At the r²SCAN+rVV10 level, paraguanajuatite (Bi₂Se₃) shows a step in the vacuum level across a free layer of 0.00 eV.